First-principles data

- YIrGa6 in P4/mmm: r²SCAN 4p orbital population per Ga atom (occupied states) 2.1, DOS-weighted average of E − E_F over occupied Ga 4p states -4.00 eV
- B2 NdHg(100)/cubic ZnGa2O4(100): r²SCAN+rVV10 with HSE06 band edges (remark: this method failed a lab check: a barrier's change between two metals on one substrate; 4f levels left out) electron Schottky barrier 0.23 eV, hole Schottky barrier 4.18 eV
- Ba4InTe5 in I4: r²SCAN+rVV10 ratio of bulk to shear moduli (K/G) 1.99, v_l 3.13 km/s, transverse sound velocity 1.71 km/s, average sound velocity 1.91 km/s, Debye temperature θ_D 165 K, theoretical minimum κ_L 0.31 W/(m·K)
- CsInCdCl6 in P312: r²SCAN bulk modulus B_0 17 GPa
- CsAu3Se2 in P-3m1: r²SCAN+rVV10 rms thermal displacement of Cs atoms parallel to c at 298 K 0.212 angstrom, rms vibrational amplitude of cesium in a direction perpendicular to c at 298 K 0.181 angstrom, rms thermal displacement of Au atoms parallel to c at 298 K 0.178 angstrom, rms vibrational amplitude of gold in a direction perpendicular to c at 298 K 0.185 angstrom, rms thermal displacement of Se atoms parallel to c at 298 K 0.170 angstrom, rms vibrational amplitude of selenium in a direction perpendicular to c at 298 K 0.182 angstrom
- orthorhombic dicalcium stannide, Fe incorporated on the Ca sublattice (Fe_Ca), direct coordinates 0.16 0.25 0.57, Wyckoff symbol 4c: r²SCAN with HSE06 band edges (0/-) defect level above the top of the valence band 0.21 eV, (0/-) defect level below the bottom of the conduction band 0.18 eV
- La2YbH8 in Immm: r²SCAN free-carrier plasma frequency 1.11 eV, √⟨v_F²⟩ 1.18 ×10⁵ m/s, product of resistivity and mean free path 80.4 ×10⁻¹⁶ Ω m², plasma frequency along the direction where it is lowest 0.98 eV, maximum plasma frequency 1.26 eV, ρλ along the most favorable axis 60.0 ×10⁻¹⁶ Ω m²
- Sr5CaAl2O8F2 in Fmm2, interstitial H, in the growth that favours it most: r²SCAN with HSE06 band edges defect formation energy of the +1 charge state for E_F at the valence band edge -2.00 eV, defect formation energy of the -1 charge state for E_F at the valence band edge 6.17 eV